DFT results

Calculations on Ag5Zn7 (space group C2/m) with r²SCAN yield an average Bader charge of Ag of -0.25 e and an average Bader charge of Zn of 0.18 e. Calculations on Ca2RhPdZn (space group Imm2) with r²SCAN yield an average Bader charge of Ca of 1.33 e, an average Bader charge of Rh of -1.34 e, an average Bader charge of Pd of -1.20 e and an average Bader charge of Zn of -0.12 e. With r²SCAN, we obtain for AuAlS2 (space group P2/c, #13) an average Bader charge of Au of 0.20 e, an average Bader charge of Al of 2.36 e and an average Bader charge of S of -1.28 e. With r²SCAN, we obtain for La3MnAlS7 (space group P63, #173) an average Bader charge of La of 1.96 e, an average Bader charge of Mn of 1.21 e, an average Bader charge of Al of 2.35 e and an average Bader charge of S of -1.35 e. Calculations on Rb3CaHg2F9 (space group P-3m1) with r²SCAN yield an average Bader charge of Rb of 0.92 e, an average Bader charge of Ca of 1.66 e, an average Bader charge of Hg of 1.31 e and an average Bader charge of F of -0.78 e. With r²SCAN, we obtain for RbAc(SeO3)2 (space group Cc, #9) an average Bader charge of Rb of 0.89 e, an average Bader charge of Ac of 2.40 e, an average Bader charge of Se of 2.00 e and an average Bader charge of O of -1.22 e. With r²SCAN, we obtain for AgAu7In2Bi2 (space group C2/m, #12) an average Bader charge of Ag of 0.30 e, an average Bader charge of Au of -0.38 e, an average Bader charge of In of 0.70 e and an average Bader charge of Bi of 0.47 e. With r²SCAN, we obtain for YFe2B2 (space group I4/mmm, #139) an average Bader charge of Y of 1.75 e, an average Bader charge of Fe of 0.14 e and an average Bader charge of B of -1.01 e.